First-principles data

r2SCAN predicts that cobaltous thiocyanate in C2/m has an attenuation length at a wavelength of 30.4 nm from time-dependent DFT of 40.0 nm, an attenuation length at a wavelength of 58.4 nm from time-dependent DFT of 12.2 nm, a reflectivity at 30.4 nm (TDDFT) of 0.31 % and a reflectivity at 58.4 nm (TDDFT) of 8.78 %.